Computed values

* InMg2 in Pnma: DFT (r2SCAN) density of states at the Fermi level 0.36 per eV per atom
* Sn2Ru2YLa in Cm: DFT (r2SCAN) density of states at the Fermi level 0.33 per eV per atom